{"formula": "Nb1 S2", "sg": "No. 166", "case": "-0.5% (0001) biaxial strain", "xc": "HSE06+D3(BJ)", "DOS within ~0.2 eV of E_F [states/eV per atom]": 0.438, "Fermi velocity averaged over the Fermi surface [10⁵ m/s]": 5.837, "E(ε) − E(0) [meV/atom]": 0.624, "mean in-plane normal stress in the tension-positive convention [GPa]": -1.117}
{"formula": "AuIn6Ge2", "sg": "P-62m", "xc": "r²SCAN", "width of the energy range where the principal components of Re ε differ in sign [eV]": 0.00, "average imaginary part of the interband relative permittivity (800–2500 nm)": 86}